DFT results

Zr2TiIr3 (Immm)
functional: r²SCAN
energy of formation: -1.00 eV/atom

Ti$_{6}$Ga$_{2}$BC (Fm-3m, No. 225)
functional: HSE
energy of formation: -0.62 eV/atom

Mg$_{4}$Pt$_{2}$AlSi (P-6m2, No. 187)
functional: r²SCAN
energy of formation: -0.72 eV/atom

Sr$_{3}$In$_{2}$Ge$_{4}$ (C2/m, No. 12)
functional: r²SCAN
energy of formation: -0.55 eV/atom

Ca$_{3}$In$_{3}$Si$_{2}$TaO$_{14}$ (P321, No. 150)
functional: MACE-MPA-0 (machine-learned potential)
energy of formation: -2.67 eV/atom

Ca$_{7}$Rh$_{2}$Au$_{2}$ (Imm2, No. 44)
functional: r²SCAN
energy of formation: -0.51 eV/atom

beta-carborundum
functional: HSEsol
energy of formation: -0.31 eV/atom
experimental value: formation enthalpy -65.3 kJ/mol (β, cubic, 298 K)

MnP-type tungsten monophosphide
functional: GGA-PBEsol
energy of formation: -0.47 eV/atom